Computed values

crystal & space group & theory & remark & result \\
\hline
ThScNi & Ima2 & r2SCAN & - & volume of the conventional unit cell 257.6 Å³; number of atoms in the cell 12; volume per atom 21.47 Å³ \\
CoNi$_{3}$Si$_{8}$ & Pmmm & PBE & - & volume of the conventional unit cell (12 atoms) 158.3 Å³ \\
thallium gallium disulfide & I4/mcm & PET-OMAD-S (machine-learned potential) & - & volume of the conventional unit cell (Z = 4) 390.7 Å³ \\
Hf$_{3}$O$_{3}$N$_{2}$ & Cmc2$_{1}$ & r2SCAN & - & volume of the conventional unit cell (Z = 4) 448.0 Å³; volume per atom 14.00 Å³ \\
NaLiSO & P3m1 & PBE & - & volume of the conventional unit cell 136.1 Å³; number of atoms in the cell 8; volume per atom 17.02 Å³ \\
Al2O3 & Pnma & SevenNet-0+D3(BJ) (machine-learned potential) & doubtful: the cells may differ in a second way, such as a distortion that only some of them made, so their differences needn't come from the stated change & volume of the conventional unit cell 209.4 Å³; number of atoms in the cell 20 \\
KNa$_{5}$O$_{3}$ & P3m1 & r2SCAN+rVV10 & - & volume of the conventional unit cell 137.5 Å³; number of formula units Z 1 \\
NbNi$_{3}$Se$_{5}$ & P$\bar{3}$ & r2SCAN+rVV10 & - & volume of the conventional unit cell (Z = 6) 950.9 Å³ \\
rock salt thorium mononitride & - & rev-vdW-DF2 & - & volume of the conventional unit cell 137.2 Å³; number of atoms in the cell 8; volume per atom 17.15 Å³ \\
GaZr$_{4}$Sn$_{3}$Te$_{2}$S$_{2}$ & P$\bar{4}$2m & r2SCAN & - & volume of the conventional unit cell 526.3 Å³; number of formula units Z 2 \\
YHfN$_{2}$ & R$\bar{3}$m & r2SCAN & - & volume of the conventional unit cell (hexagonal axes) 310.1 Å³; number of atoms in the cell 24 \\
FrAs$_{4}$O$_{6}$At & P6/mmm & r2SCAN+rVV10 & - & volume of the conventional unit cell 243.1 Å³; number of formula units Z 1 \\
Ru$_{5}$Cu & P$\bar{6}$m2 & OFR2 & - & volume of the conventional unit cell 79.29 Å³; number of formula units Z 1 \\
Na$_{4}$SiGeS$_{6}$ & Cm & SevenNet-l3i5 (machine-learned potential) & - & volume of the conventional unit cell 604.7 Å³; number of formula units Z 2 \\
SbAsP6 & R3 & r2SCAN & - & volume of the conventional unit cell (hexagonal axes, 24 atoms) 527.5 Å³; volume per atom 21.98 Å³ \\
vanadium dioxide(R) & - & SevenNet-0 (machine-learned potential) & doubtful: it relaxed to a cell whose proportions differ from the given one's by over 8% & volume of the conventional unit cell (Z = 2) 61.87 Å³; volume per atom 10.31 Å³ \\
In$_{4}$BiSb$_{3}$ & P$\bar{4}$3m & HSE06 & - & volume of the conventional unit cell (8 atoms) 287.1 Å³ \\
magnesium silicon arsenide & P$\bar{4}$2c & r2SCAN & - & volume of the conventional unit cell 373.9 Å³; number of formula units Z 4 \\
KNaRhH$_{5}$ & Pmm2 & r2SCAN & - & volume of the conventional unit cell (Z = 2) 211.5 Å³ \\
ThRu$_{2}$Si$_{2}$ & I4/mmm & PBEsol & - & volume of the conventional unit cell (10 atoms) 169.0 Å³ \\
MgHfSi$_{2}$Te$_{6}$ & R3 & r2SCAN & - & volume of the conventional unit cell (hexagonal axes, Z = 3) 964.2 Å³ \\
TiPtNiZn & I$\bar{4}$m2 & HSE06 & - & volume of the conventional unit cell 108.3 Å³; number of atoms in the cell 8 \\
Ba$_{2}$MgH$_{6}$ & P$\bar{3}$m1 & TM & - & volume of the conventional unit cell 122.5 Å³; number of formula units Z 1; volume per atom 13.62 Å³ \\
ZnSc2S4 & Fd-3m & BLYP & - & volume of the conventional unit cell 1226 Å³; number of formula units Z 8; volume per atom 21.89 Å³ \\
fcc strontium & - & revPBE & - & volume of the conventional unit cell 230.0 Å³; number of atoms in the cell 4 \\
SnTaS$_{2}$ & R$\bar{3}$m & vdW-DF-cx & - & volume of the conventional unit cell (hexagonal axes, 24 atoms) 490.8 Å³; volume per atom 20.45 Å³ \\
Zr$_{2}$AuH$_{2}$ & I4/mmm & r2SCAN & - & volume of the conventional unit cell (10 atoms) 134.8 Å³ \\
PbZrN$_{2}$ & I$\bar{4}$2d & r2SCAN & - & volume of the conventional unit cell (16 atoms) 298.0 Å³ \\
TaW3Co6 & P1 & r2SCAN & - & volume of the conventional unit cell (Z = 1) 125.2 Å³; volume per atom 12.52 Å³ \\
CdSbO$_{2}$F & P2$_{1}$/m & SevenNet-l3i5+D3(BJ) (machine-learned potential) & - & volume of the conventional unit cell 156.1 Å³; number of formula units Z 2 \\
Rb & Im-3m & SevenNet-l3i5 (machine-learned potential) & - & volume of the conventional unit cell (2 atoms) 193.3 Å³; volume per atom 96.64 Å³ \\
CaIn$_{8}$ & I4/mmm & r2SCAN & - & volume of the conventional unit cell 474.3 Å³; number of formula units Z 2 \\